Compound; Symmetry; System; Method; Result
Y3TiO6; R3; -; r²SCAN+D3(BJ)-ATM; magnetic moment per atom 0.10 μ_B/atom
triclinic BaSrYNbO6; P-1; electrons; HSE06 with spin–orbit coupling; "thermopower at 300 K for a doping level of 1e+18 cm⁻³ -612 uV/K; thermopower at 300 K for a doping level of 1e+19 cm⁻³ -415 uV/K; thermopower at 300 K for a doping level of 1e+20 cm⁻³ -227 uV/K; thermopower at 300 K for a doping level of 1e+21 cm⁻³ -81 uV/K"
triclinic AgCu(SeO4)2; P-1; -; r²SCAN; "calculated volume deformation potential of the minimum direct band gap 2.65 eV; relative change in magnetic moment per unit volumetric strain, (dM/M)/(dV/V) 0.04; inverse volume compressibility 39.0 GPa"
rhombohedral FeInO3; R-3; -; r²SCAN+U; "Fe–O nearest-neighbor distance 1.99 Å; In–O nearest-neighbor distance 2.11 Å"
hexagonal NaLi2Ru6O12 (10-10); P-6; outermost layer O, subsurface O and Ru; r²SCAN; workfunction 5.09 eV
Hf5Al3N; P63/mcm; (10-10) surface; r²SCAN; workfunction 4.64 eV
monoclinic ordered Cs0.5K0.5FeSiO4; P21; -; r²SCAN+U+rVV10; "calculated minimum direct band gap 3.33 eV; calculated band gap with SOC 3.32 eV"
tetragonal TcCoGe4 (102); I4/mcm; treated as non-magnetic; r²SCAN; surface energy σ 0.93 J/m²